Computed values

At the HSE06 + SOC level, MgS0.25Se0.1875Te0.5625/ZnTe on ZnTe(001) shows a conduction band offset Ec(ZnTe) − Ec(MgS0.25Se0.1875Te0.5625) of 0.027 eV, a valence band offset Ev(MgS0.25Se0.1875Te0.5625) − Ev(ZnTe) of -0.861 eV, a theoretical band gap of MgS0.25Se0.1875Te0.5625 of 2.823 eV and a theoretical band gap of ZnTe of 1.989 eV. According to r²SCAN+U shifted to the HSE06 gap, Mn3TiO6 [P1] has a theoretical absorption onset relative to the band gap of 0.17 eV, a lowest photon energy with direct absorption coefficient α_dir ≥ 10 μm⁻¹ of 1.63 eV, a 589 nm absorption coefficient due to k-conserving transitions of 14 per μm and an ideal solar conversion efficiency of a 0.5 micron thick PV cell without phonon-assisted absorption of 26.6 %.